First-principles data

monoclinic CdGa4O7 (C2/c, monoclinic), neutral Ga vacancy (site 2 of 2), simulation box of 24 atoms
functional: r²SCAN+D3(BJ)-ATM
computed ε(lowest unoccupied) − ε(highest occupied): 1.009 eV